Calculated properties

Ba3YIn2O6 [P-3m1]
functional: DFT (r2SCAN)
unit cell volume: 232.0 Å³
number of atoms in the cell: 12

Mn₂CuB₂ [P4/mbm]
functional: DFT (r2SCAN)
cell volume V: 93.60 Å³
number of formula units Z: 2
volume per atom: 9.360 Å³

orthorhombic MnFeP [Pnma]
functional: DFT (r2SCAN)
unit cell volume: 139.0 Å³
number of atoms in the cell: 12

BiAsN [C2/m]
functional: r²SCAN+rVV10
unit cell volume (Z = 4): 337.9 Å³
volume per atom: 28.16 Å³

YP [Fm3̄m]
functional: SCAN
cell volume V: 182.4 Å³
number of formula units Z: 4
volume per atom: 22.80 Å³

AsP₇ [Cm]
functional: rev-vdW-DF2
cell volume V: 314.1 Å³
number of formula units Z: 2

AgAu₃Se₂ [R3̄m]
functional: hybrid DFT (HSE06)
unit cell volume (hexagonal axes): 1053 Å³
number of atoms in the cell: 18
volume per atom: 58.50 Å³

Mo2As2P [Cm]
functional: HISS
cell volume: 326.4 Å³
number of atoms in the cell: 20